crystal  space group  functional  position of the strongest Raman peak [cm^-1]  area percentage of the strongest Raman peak  scattering efficiency of the strongest Raman line [×10⁻⁹ per cm per sr]  total Raman scattering efficiency S [×10⁻⁹ per cm per sr]  average electronic dielectric constant
BaLaGaO4  P212121  r²SCAN  183  11  44  400  4.04
Ho(OH)3  P63/m  r²SCAN  3786  45  160  370  3.15
Ba2YAlS5  Cmc21  r²SCAN+rVV10 and r²SCAN  305  19  120  650  4.85
La4N2Te2S  C2/m  r²SCAN+rVV10 and r²SCAN  545  23  1100  4700  7.64
Ba2YInTe5  Cmc21  r²SCAN+rVV10 and r²SCAN  127  50  8900  18000  7.56
hemimorphite (Zn4Si2O7(OH)2·H2O)  -  r²SCAN  3643  28  37  130  2.67
Ca3ZnO4  Pmn21  r²SCAN  385  16  23  150  3.37
AgCd2AlTe4  I-42m  r²SCAN+rVV10 and r²SCAN  122  51  1400  2800  7.53
UOF4  R3m  r²SCAN  907  15  56  370  2.57
BaHfSi3O9  P-6c2  r²SCAN  572  13  14  110  2.82
Mg2NF  I41/amd  r²SCAN  320  51  110  220  3.43
IrSi3P2  P1  r²SCAN  151  34  13000  37000  15.28